Simulation summary

* triclinic C$_{7}$H$_{6}$BrN$_{5}$ (P$\bar{1}$): r2SCAN+rVV10 mean C Bader volume 9.4 Å3, mean H Bader volume 6.2 Å3, mean N Bader volume 13.3 Å3, mean Br Bader volume 35.3 Å3
* C13H12AgN3O3 (P-1): r2SCAN+rVV10 ΔE$_{hull}$ 218 meV per atom, crystal binding energy relative to isolated atoms 5.02 eV atom⁻¹, crystal density 2.00 g/cm^3
* normal spinel Ga$_{2}$CoO$_{4}$, temperature: 300: Boltzmann equation in PBEsol phonon ⟨Γ/ω⟩ at 300 K (PBEsol, BTE) 1.64 %, fraction of lattice thermal conductivity due to wave-like tunneling at 300 K from the Boltzmann transport equation with PBEsol 2.94 %
* Ba2PdF6 (Cmce), holes: r2SCAN+SOC (remark: The holes are so heavy that they may hop rather than move in bands, which the calculation assumes) Seebeck coefficient at 900 K and a carrier concentration of 1e+18 cm⁻³ 819 μV/K, Seebeck coefficient at 900 K and a carrier concentration of 1e+19 cm⁻³ 621 μV/K, Seebeck coefficient at 900 K and a carrier concentration of 1e+20 cm⁻³ 422 μV/K, Seebeck coefficient at 900 K and a carrier concentration of 1e+21 cm⁻³ 218 μV/K
* hexagonal Sn$_{3}$Ga$_{2}$Ba (P6/mmm): r2SCAN ε$_{2}$ at 0.5 eV excluding the intraband (Drude) term 147, ε$_{2}$ at 0.75 eV excluding the intraband (Drude) term 87, ε$_{2}$ at 1 eV excluding the intraband (Drude) term 51, ε$_{2}$ at 1.25 eV excluding the intraband (Drude) term 32, ε$_{2}$ at 1.5 eV excluding the intraband (Drude) term 28, ε$_{2}$ at 2 eV excluding the intraband (Drude) term 19
* monoclinic CuAc$_{4}$O$_{7}$ (C2/m): r2SCAN absolute value of the spin moment μ$_{S}$ at the Cu site (SOC included) 0.42 μB
* rhombohedral NdKTe$_{2}$ (R$\bar{3}$m): r2SCAN+rVV10 and r2SCAN Fröhlich polaron constant α of conduction electrons 1.61, electron polaron binding energy 33 meV, m*$_{pol}$ (electron) 0.65 m0, Fröhlich electron-phonon coupling parameter for holes 1.58, hole polaron binding energy 32 meV, polaron-renormalised hole mass 0.67 m0
* w-BN (P6$_{3}$mc): r2SCAN (remark: signs depend on the cell's orientation) ionic Pockels tensor component r$_{33}$^ion 0.89 pm/V, ionic Pockels tensor component r$_{13}$^ion -0.36 pm/V, ionic Pockels tensor component r$_{51}$^ion -0.28 pm/V
* tetragonal Pb$_{2}$ZnTi (P4/mmm): TM (remark: doubtful) average Fermi velocity 4.875 10⁵ m/s
* trigonal Mg$_{4}$Ca$_{3}$Sr$_{2}$ (P$\bar{3}$m1): r2SCAN G 9.6 GPa, E 25.2 GPa, Poisson's ratio (μ) 0.31, crystal density 2.05 g/cm^3, inverse volume compressibility 22.0 GPa, Ranganathan–Ostoja-Starzewski anisotropy index 6.8
* orthorhombic Ga$_{5}$Ir$_{3}$Ca$_{2}$ (Ibam): r2SCAN absorption cross section per unit volume of a small sphere in water from 400 to 700 nm 17 μm²/μm³, absorption cross section per unit volume of a small sphere in water from 700 to 1350 nm 7.0 μm²/μm³
* orthorhombic Ga$_{3}$ZnNi$_{2}$La$_{2}$ (Cmmm): r2SCAN D(E$_{F}$) 0.68 per eV per atom
* monoclinic Np$_{3}$ScK$_{4}$O$_{12}$ (C2/m): r2SCAN+U ⟨q$_{Bader}$⟩(K) 0.85 e, ⟨q$_{Bader}$⟩(Sc) 2.15 e, ⟨q$_{Bader}$⟩(Np) 2.79 e, ⟨q$_{Bader}$⟩(O) -1.16 e
* CuPO3F (P-1): r2SCAN net spin moment 0.00 μ_B/atom
* triclinic Rb$_{4}$B$_{9}$S$_{9}$ (P$\bar{1}$): r2SCAN C44 8.4 GPa, C55 5.2 GPa, C66 8.0 GPa, C14 1.2 GPa, C15 -0.3 GPa, C16 2.5 GPa
* scheelite HfGeO$_{4}$, $\mathrm{N_{O}}$, growth conditions giving the lowest defect formation energy: r2SCAN with HSE06 band edges (remark: further charges may be stable) defect formation energy at mid-gap 2.23 eV